Computed values

When hexagonal Mg5Ni9P7 [#174] is calculated with r2SCAN, the imaginary part of the interband dielectric function at 3 eV is 12 and the imaginary part of the interband dielectric function at 5 eV is 7.9.
When ilmenite-type ZnTiO3 (under uniaxial strain of +0.75% in the [0001] direction) is calculated with PBEsol, the wavenumber of the lowest-lying optical phonon at the Brillouin zone centre (negative if imaginary) is 133.2 1/cm, the average electronic part of the relative permittivity is 5.887, the orientationally averaged refractive index in the long-wavelength limit is 2.426 and the signed birefringence (nε − nω) is -0.228.
When trigonal Zn4MnSe5 [#156] is calculated with r2SCAN, the average electron effective mass is 0.17 m₀.
When tetragonal TiVAu [#129] is calculated with r2SCAN, the formation energy is -0.3 eV/atom.
When triclinic C10H3Br2Cl2IN2 [#1] is calculated with r2SCAN+rVV10, the energy above the convex hull is 297 meV atom⁻¹, the energy of cohesion is 4.94 eV/atom, the density ρ is 2.58 g/cm^3 and the heat of formation with spin-orbit effects included is 0.102 eV/atom.
When Ta3InC2 [P63/mmc] is calculated with r2SCAN, the principal EFG component Vzz at the In site is -18.9 ×10²¹ V/m², the EFG asymmetry (In) is 0.00, the magnitude of CQ(In) is 353 MHz, the highest-frequency In NQR line is 58.8 MHz, the principal EFG component Vzz at the C site is -0.13 ×10²¹ V/m² and the EFG asymmetry (C) is 0.00.
When Cd(0001) in contact with MgO(110) (rock salt type) is calculated with r2SCAN+rVV10, the interface distance d_int is 2.62 angstrom.
We ran PBEsol on trigonal LaYCu2O4 [#164] and found that its wavenumber of the lowest-lying optical phonon at the Brillouin zone centre (negative if imaginary) is 32.98 1/cm, its average electronic part of the relative permittivity is 5.038, its orientationally averaged refractive index in the long-wavelength limit is 2.245 and its signed birefringence (nε − nω) is -0.116.
We ran r2SCAN on orthorhombic CaLa3S4 [#65] and found that its shear modulus is 43.4 GPa, its E is 110 GPa, its Poisson's ratio ν is 0.27, its density ρ is 4.87 g/cm^3, its bulk modulus of elasticity is 77.8 GPa and its universal anisotropic index is 1.5.
When beta-UO2(OH)2 is calculated with r2SCAN+rVV10, the closest O–H contact distance is 0.98 angstrom and the closest U–O contact distance is 1.80 angstrom.
When monoclinic Na2PdP2O7 [#15] (T = 300 K) is calculated with r2SCAN, the a-axis lattice thermal conductivity of a single 100 nm grain is 1.7 W/m-K, the b-axis κph within one 100 nm crystallite is 1.2 W/m-K and the phonon thermal conductivity in the c direction inside one 100 nm grain is 1.9 W/m-K.
We ran HSE06 + SOC on free holes in monoclinic Rb2CO3 [#14] (remark: The holes are so heavy that they may hop rather than move in bands, which the calculation assumes) and found that its Seebeck coefficient S at T = 600 K and doping concentration 1e+18 cm⁻³ is 816 uV/K, its Seebeck coefficient S at T = 600 K and doping concentration 1e+19 cm⁻³ is 618 uV/K, its Seebeck coefficient S at T = 600 K and doping concentration 1e+20 cm⁻³ is 419 uV/K and its Seebeck coefficient S at T = 600 K and doping concentration 1e+21 cm⁻³ is 218 uV/K.
When tetragonal MnGa2Se4 [#111] is calculated with r2SCAN+rVV10, the energy above the convex hull is 11 meV atom⁻¹, the energy of cohesion is 3.66 eV/atom and the density ρ is 4.93 g/cm^3.
When rock-salt SnAs is calculated with PBEsol + SOC, the Tc using a Morel–Anderson pseudopotential μ* of 0.10 is 1.4 K and the Tc using a Morel–Anderson pseudopotential μ* of 0.16 is 0.36 K.
When triclinic C12H12Br3N2Sb [#2] is calculated with r2SCAN+rVV10, the mean atomic volume is 13 Å³ per atom.
When Ba4GeSb [C2/c] is calculated with r2SCAN, the plasma frequency is 1.53 eV, the root-mean-square Fermi velocity is 2.87 ×10⁵ m/s, the λ × ρ0 is 67.7 ×10⁻¹⁶ Ω m², the minimum unscreened plasma frequency is 0.89 eV, the maximum plasma frequency is 2.23 eV and the ρ × λ (best axis) is 34.8 ×10⁻¹⁶ Ω m².